r²SCAN predicts that ScPd8Cu2 (C2/m, #12) has an interband ε2 (3 eV) of 13 and an interband ε2 (5 eV) of 6.2.

r²SCAN+rVV10 predicts that CsSnBi (P63mc, #186) has an energy above hull of 12 meV/atom, a cohesive energy of 2.64 eV/atom, a density of 5.96 g/cm³ and a formation energy with spin-orbit coupling of -0.371 eV/atom.